Calculations on Co2FeF8 (Fmm2) with r²SCAN+U yield a field gradient Vzz (Fe) of -2.76 ×10²¹ V/m² and a field gradient's asymmetry (Fe) of 0.67. Calculations on Ca5 La1 (Amm2, orthorhombic) with r2SCAN yield a field gradient Vzz (La) of -2.56 ×10²¹ V/m², a field gradient's asymmetry (La) of 0.68, a quadrupole coupling size (La) of 12.8 MHz and a highest NQR line (La) of 2.60 MHz. Calculations on Re4 V5 (I4/mmm, tetragonal) with r2SCAN yield a field gradient Vzz (Re) of -4.38 ×10²¹ V/m², a field gradient's asymmetry (Re) of 0.07, a quadrupole coupling size (Re) of 206 MHz and a highest NQR line (Re) of 61.6 MHz. Calculations on La4Au2O (Cmce) with r2SCAN yield a field gradient Vzz (O) of 2.73 ×10²¹ V/m², a field gradient's asymmetry (O) of 0.02, a quadrupole coupling size (O) of 1.69 MHz and a highest NQR line (O) of 0.508 MHz. With r2SCAN, we obtain for BaTaO₂N (barium tantalum oxynitride) (P4/mmm, tetragonal) a field gradient Vzz (Ba) of 8.96 ×10²¹ V/m², a field gradient's asymmetry (Ba) of 0.00, a quadrupole coupling size (Ba) of 51.1 MHz, a highest NQR line (Ba) of 25.6 MHz, a field gradient Vzz (Ta) of -45.4 ×10²¹ V/m² and a field gradient's asymmetry (Ta) of 0.00. With r²SCAN+rVV10, we obtain for CaPt4Bi12 (Im-3) a field gradient Vzz (Ca) of 0.00 ×10²¹ V/m², a field gradient Vzz (Bi) of -10.5 ×10²¹ V/m², a field gradient's asymmetry (Bi) of 0.73, a quadrupole coupling size (Bi) of 107 MHz and a highest NQR line (Bi) of 17.1 MHz. With r2SCAN, we obtain for Ba2 Nb1 O6 Sr1 (C2/m, monoclinic) a field gradient Vzz (Ba) of -5.00 ×10²¹ V/m², a field gradient's asymmetry (Ba) of 0.92, a quadrupole coupling size (Ba) of 28.5 MHz, a highest NQR line (Ba) of 16.2 MHz, a field gradient Vzz (Sr) of -3.86 ×10²¹ V/m² and a field gradient's asymmetry (Sr) of 0.04. With r2SCAN, we obtain for Mo1 Pt2 Rh2 (C2/m, monoclinic) a field gradient Vzz (Mo) of 0.97 ×10²¹ V/m², a field gradient's asymmetry (Mo) of 0.88, a quadrupole coupling size (Mo) of 0.514 MHz, a highest NQR line (Mo) of 0.139 MHz, a field gradient Vzz (Rh) of -2.83 ×10²¹ V/m² and a field gradient's asymmetry (Rh) of 0.26.